Computed values

* Co(BF4)F (C2/c): r2SCAN+U and HSE06 static dielectric constant 4
* Ca2Mn(PO4)2·2H2O (P-1): r2SCAN+U and HSE06 strongest infrared line 3068 cm-1, strongest infrared line's intensity 4611 km/mol, total infrared intensity 17942 km/mol, highest polar longitudinal frequency 3295 cm-1
* La2MnAgAs2O2 (P-4m2): DFT (r2SCAN) site moments (Mn) 4.02 μB, site moments (As) -0.11 μB
* Y10CP (R-3m), periodic 1/1 multilayer: SevenNet-0 (machine-learned potential) elastic constant C44 9.35 GPa, Poisson's ratio (Hill average) 0.406, longitudinal speed of sound in a polycrystal 3.740 km/s, transverse speed of sound in a polycrystal 1.491 km/s, elastic Debye temperature 163.8 K
* Rh(001)/LaPO4(010) (monazite structure) stack: r2SCAN+rVV10 (remark: this method failed a lab check: a work of adhesion's change between two substrates) work of separation 0.86 J/m², work of adhesion (at most twice the metal's surface energy) 0.86 J/m², contact angle 136 degrees
* Cs3RhO3 (Cmcm): r2SCAN+rVV10 shifted to the HSE06 gap calculated onset above band gap 0.24 eV, onset of direct absorption at 10 per μm 3.88 eV, direct absorption at 589 nm 0.00 per μm, efficiency of an ideal solar cell 0.5 μm thick by direct absorption 5.8 %
* IrGe (P4/nmm): DFT-PBEsol calculated band gap 0.0 eV; vs observed: IrGe (phase not stated): band gap 0 eV (a metal, no gap)
* Na5Gd4Si4O16F (I-4): r2SCAN shifted to the HSE06 gap refractive index at long wavelengths 1.71, electronic permittivity 2.91, refractive index at 589 nm 1.72, birefringence at long wavelengths 0.008, birefringence at 589 nm 0.008, Abbe number 63
* diamond cubic Si (Fd-3m): r2SCAN+rVV10 density 2.32 g/cm³, cohesive energy 4.82 eV/atom; vs observed: density 2.33 g/cm³ (cubic, 298 K), cohesive energy 4.63 eV per atom (experimental)
* CoPd7 (Fm-3m): DFT (r2SCAN) states at the Fermi level 0.96 per eV per atom
* Y2ScCu9 (R-3m): DFT (r2SCAN) density 7.245 g/cm³, mean distance to the nearest neighbour 2.583 Å, lattice constant a 5.031 Å, lattice constant c 24.93 Å, mean distance from the Cu site to its first shell of neighbours 2.516 Å
* MoCo3B2 (P6/mmm), on the lattice of NbCo3B2: HSE12s (remark: doubtful) density of states within about 0.2 eV of the Fermi level 0.326 states/eV per atom
* LiIrSi2O6 (R3): DFT-PBEsol (remark: without LO-TO splitting) highest zone-center phonon frequency 779 cm-1
* CsOH·2H2O (Pca21): DFT (r2SCAN) hole mass (along b) 25 m_e
* CsScNpS5 (Cmcm): r2SCAN+rVV10 electrons per atom (filled shells, S 3p) 4.5, band centre from the valence band top (filled shells, S 3p) -2.90 eV
* TaCo4Cu (F-43m), +3% equibiaxial strain in (001): PBEsol+DMFT largest lasting moment of a d shell in the paramagnet 0.394 μB, largest instantaneous moment of a d shell 1.484 μB, mass enhancement of the quasiparticles 1.668